r²SCAN+rVV10 predicts that La₂AuGaTe₅ (space group Cmc2₁, no. 36) has a cell volume of 1113 Å³ and a number of atoms in the cell of 36.

SCAN+rVV10 gives Cs₂AcLaSeS₃ (space group Pm, no. 6) a cell volume of 274.3 Å³, a number of formula units Z of 1 and a volume per atom of 34.28 Å³.

PET-MAD-S 1.6 (machine-learned potential) gives AgInTe₂O₈ (space group C2/m, no. 12) (remark: doubtful: it relaxed to a cell whose proportions differ from the given one's by over 8%) a cell volume (Z = 2) of 383.9 Å³.

DFT (r2SCAN) predicts that Ho₂Fe₃Al (space group R3̄m, no. 166) has a cell volume (hexagonal axes) of 306.4 Å³ and a number of formula units Z of 3.

PET-MAD-S 1.6 (machine-learned potential) gives Li4MgZnCd2As4 (space group I-42m) a cell volume of 466.2 Å³ and a number of atoms in the cell of 24.

DFT (r2SCAN) gives CsMnAs (space group P4/nmm, no. 129) a cell volume of 176.6 Å³, a number of atoms in the cell of 6 and a volume per atom of 29.43 Å³.

DFT (r2SCAN) gives SrLaAu4 (space group Imm2) a cell volume (12 atoms) of 298.4 Å³.

TM gives Au₂CuAl₃ (space group P3̄m1, no. 164) a cell volume of 90.14 Å³, a number of atoms in the cell of 6 and a volume per atom of 15.02 Å³.

DFT-PBE predicts that Rb2HfTe3 (space group Cmc21) has a cell volume (24 atoms) of 1052 Å³.

MACE-MPA-0 (machine-learned potential) predicts that NiPd₂Sn₄ (space group Cm, no. 8) has a cell volume of 284.3 Å³, a number of formula units Z of 2 and a volume per atom of 20.31 Å³.

DFT (r2SCAN) gives RbBiF₆ (space group R3̄, no. 148) a cell volume (hexagonal axes, 24 atoms) of 401.5 Å³.

vdW-DF2 predicts that VNi5As (space group P4/mmm) has a cell volume (Z = 1) of 94.06 Å³.

OFR2 gives Ta₄VN₅ (space group P6̄m2, no. 187) a cell volume of 103.5 Å³ and a number of formula units Z of 1.

DFT-PBEsol predicts that In₃AlNAs₃ (space group Cm, no. 8) has a cell volume of 368.6 Å³ and a number of formula units Z of 2.

DFT (r2SCAN) predicts that BiSbP₂ (space group Pm, no. 6) has a cell volume of 100.6 Å³ and a number of atoms in the cell of 4.

hybrid DFT (HSE06) gives MgHfN₂ (space group R3̄m, no. 166) a cell volume (hexagonal axes) of 132.9 Å³, a number of formula units Z of 3 and a volume per atom of 11.08 Å³.